Simulation summary

HSE06 predicts that monoclinic Cs₂P₂Se₆Sn (P2₁/c) has a unit cell volume (Z = 4) of 1557 Å³.
LDA gives monoclinic O₁₀SbTa₂V (Pm) a unit cell volume of 160.9 Å³ and a number of formula units Z of 1.
PBEsol gives tetragonal Np₂Pt₂Tl (P4/mbm) (remark: not the ground state) a unit cell volume (Z = 2) of 215.5 Å³ and a volume per atom of 21.55 Å³.
WC predicts that hexagonal CuGeLa (P-6m2) has a unit cell volume of 63.94 Å³ and a number of formula units Z of 1.